yttrium tantalum nitride (YTa3N6) in C2/m / r2SCAN / volume of the conventional unit cell: 277.8 Å³ / number of formula units Z: 2
palladium / LDA / volume of the conventional unit cell (4 atoms): 56.79 Å³ / volume per atom: 14.20 Å³
rock-salt TiN in Fm-3m / LDA / volume of the conventional unit cell: 73.16 Å³ / number of formula units Z: 4
cerium nitride (Ce3N4) in R-3m / r2SCAN / volume of the conventional unit cell (hexagonal axes): 322.3 Å³ / number of atoms in the cell: 21 / volume per atom: 15.35 Å³
intermetallic MgHfZr2 in P4/mmm / r2SCAN / volume of the conventional unit cell (Z = 1): 91.80 Å³ / volume per atom: 22.95 Å³
intermetallic TiRh6Ir in Fm-3m / r2SCAN / volume of the conventional unit cell (32 atoms): 443.8 Å³
C28H24N2O4S4 in P-1 / r²SCAN+rVV10 / volume of the conventional unit cell (Z = 1): 617.1 Å³ / volume per atom: 9.954 Å³
indium cadmium vanadium bromide (InCdVBr6) in P312 / LDA / volume of the conventional unit cell (Z = 1): 259.1 Å³
intermetallic SrAg2Zn2 in I4/mmm / PBEsol / volume of the conventional unit cell: 209.3 Å³ / number of formula units Z: 2
Fe3Cr3Ge2C in Amm2 / r2SCAN / volume of the conventional unit cell: 214.7 Å³ / number of atoms in the cell: 18
yttrium scandium indium nitride (Y2ScInN4) in P4/mmm / PBEsol / volume of the conventional unit cell: 105.6 Å³ / number of formula units Z: 1
In5AlP6 in R3 / r2SCAN / volume of the conventional unit cell (hexagonal axes, Z = 3): 890.6 Å³ / volume per atom: 24.74 Å³